## Al substituting for Si at the Ti(0001)/4H-SiC(0001) interface, sheet concentration of 3.05×10¹⁴ atoms/cm²
r2SCAN results
remark: the cell has a built-in field; a lone dopant may differ; an idealized interface; this method failed its lab check on Si and Ge
Schottky barrier height for electrons: 2.19 eV
ΦBp: 0.41 eV

## AgGaSe2(101) covered by Er(10-11)
r²SCAN+rVV10 with HSE06 band edges results
remark: this method failed a lab check: a barrier's change between two metals on one substrate; 4f levels left out
n-type Schottky barrier: 0.03 eV
p-type Schottky barrier: 1.36 eV

## rhombohedral InSe(0001) covered by PtSi(101)
r²SCAN+rVV10 with HSE06 band edges results
remark: this method failed a lab check: a barrier's change between two metals on one substrate
n-type Schottky barrier: 0.149 eV
p-type Schottky barrier: 0.975 eV

## La3In on c-BN(001)
r²SCAN with HSE06 band edges results
remark: this method failed its lab check
n-type Schottky barrier: 4.43 eV
p-type Schottky barrier: 1.35 eV